First-principles data

LiAlTe2 (lithium aluminum ditelluride) in Pna2_1, orthorhombic by r²SCAN => volume of the conventional unit cell 484.5 Å³, number of formula units Z 4, volume per atom 30.28 Å³
Cu1 Pd1 in R-3m, rhombohedral by EAM (force field) => volume of the conventional unit cell (hexagonal axes, Z = 3) 81.93 Å³